Within MACE-MPA-0 (machine-learned potential), monoclinic BaCa8Sr4 (space group No. 12) is found to have a cell volume V of 1236 Å³, a number of atoms in the cell of 26 and a volume per atom of 47.54 Å³.
Within r2SCAN+D3(BJ), rhombohedral As3BiS2Te4 (space group No. 160) is found to have a cell volume V (hexagonal axes) of 793.6 Å³ and a number of formula units Z of 3.
Within PBEsol, cubic LaAlO3 (space group Pm-3m) is found to have a cell volume V of 53.46 Å³, a number of formula units Z of 1 and a volume per atom of 10.69 Å³.
Within TM, cubic HfRu2Zr (space group No. 225) is found to have a cell volume V of 270.5 Å³, a number of formula units Z of 4 and a volume per atom of 16.91 Å³.